{"compound": "YGeF₇", "space_group": "P2₁/c", "method": "DFT-r2SCAN", "unit-cell volume (Z = 4) [Å³]": 468.4}
{"compound": "PdNi₂Ge", "space_group": "I4/mcm", "method": "DFT-r2SCAN", "conventional cell volume [Å³]": 199.4, "number of formula units Z": 4}